Calculations on the (0001) surface of Na3As in P63/mmc (ending in Na over NaAs, from the bulk band edges) with DFT (r2SCAN) yield a surface electron affinity of 2.10 eV. With r2SCAN with HSE06 band edges, we obtain for a Cd-site vacancy in ZnCd₄S₅ in R3m (site 3a: 0 0 0.2) (remark: further charges may be stable) a zero phonon line (electron capture at charge -1) of 0.99 eV, a relaxation energy (electron capture at charge -1) of 0.43 eV, a mean phonon energy (electron capture at charge -1) of 21 meV, a lower bound on the Huang Rhys factor (electron capture at charge -1) of 20.6, a classical barrier to nonradiative capture (electron capture at charge -1) of 0.19 eV and an emission peak if radiative (electron capture at charge -1) of 0.57 eV.